## tetragonal Mg$_{14}$CdZnO$_{16}$ (P4/mmm)
r2SCAN results
magnetic moment: 0.00 μB per formula unit